At the r2SCAN level, orthorhombic InNbO4 in Pnc2 shows a magnetic moment of 0.00 μB per formula unit. At the PBEsol level, CrRu5Si4 in P4/mmm (remark: not the ground state) shows a net moment of 1.86 μB/formula unit. According to r2SCAN, Fe3S4 in P63/m (remark: another spin order may be lower) has a magnetic moment of 10.56 μB per formula unit. According to r2SCAN, tetragonal InTi3N5 in P4/nmm has a total magnetic moment per formula unit of 0.00 μB. At the r2SCAN level, Li4BiNi3O8 in R-3m (remark: another spin order may be lower) shows a magnetic moment of 5.01 μB/formula unit. At the r2SCAN+U level, orthorhombic Mg2MnTiO5 in Ima2 shows a magnetic moment of 0.00 μB per formula unit. According to PBE, PdB in P63/mmc has a total spin moment per formula unit of 0.00 μB. At the r2SCAN+rVV10 level, orthorhombic CsLiUSe3 in Cmcm shows a total magnetic moment of 0.00 μB/formula unit. According to r2SCAN, NaMg30AlO32 in P4/mmm has a net moment of 0.00 μB/formula unit. According to PBEsol, cubic V4Fe3W in Im-3m (remark: another spin order may be lower) has a net magnetisation of 1.53 μB per formula unit. At the PBEsol level, trigonal Co2GaGe2 in P-3m1 shows a magnetic moment of 0.00 μB per formula unit. At the PBE level, trigonal LiCr2F6 in P-31c shows a net moment of 7.00 μB/formula unit. At the AM05 level, monoclinic ZrW2VSi4 in Pm shows a magnetic moment of 0.40 μB per formula unit. At the PBE level, trigonal ZrNbCH in P-3m1 shows a magnetic moment of 0.00 μB per formula unit. At the r2SCAN level, ErS2 in Pnma (remark: 4f moments left out) shows a magnetic moment of 0.00 μB/formula unit. At the r2SCAN level, L12 CrNi3 in Pm-3m shows a magnetic moment of 2.22 μB/formula unit. According to HSE06, Sr7Ni2O12 in R32 has a total magnetic moment of 2.00 μB/formula unit. According to r2SCAN, hexagonal Al4SiC4 in P63mc has a total spin moment of 0.00 μB/formula unit. According to r2SCAN, orthorhombic TaSi2 in Fddd has a total spin moment per formula unit of 0.00 μB. At the r2SCAN level, orthorhombic TaIrSi in Pnma shows a total magnetic moment per formula unit of 0.00 μB. At the r2SCAN+U level, La5Cr5O14 in C2 shows a net magnetisation of 0.00 μB per formula unit. According to HSE06, monoclinic WMnSe4 in C2/m (remark: another spin order may be lower) has a total magnetic moment of 2.80 μB/formula unit. At the r2SCAN level, RbCu4TeS2 in P4/mmm shows a magnetic moment of 0.00 μB per formula unit. According to r2SCANh, Ca12Bi7Ge12SbO48 in R-3 has a total spin moment of 0.00 μB per formula unit.